Calculated properties

InAlCr8 (space group P-1) | r2SCAN meta-GGA (remark: not the ground state; doubtful) | unit cell volume: 124.3 Å³ | number of formula units Z: 1
YbSc2Bi (space group Cmcm) | r2SCAN+rVV10 | unit cell volume: 431.0 Å³ | number of formula units Z: 4 | volume per atom: 26.94 Å³
2H-SnS2 | rVV10 | unit cell volume: 70.76 Å³ | number of atoms in the cell: 3 | volume per atom: 23.59 Å³
AuC6F5 (space group Cmcm) | PET-MAD-S 1.6+D3(BJ) (machine-learned potential) | unit cell volume: 626.4 Å³ | number of atoms in the cell: 48 | volume per atom: 13.05 Å³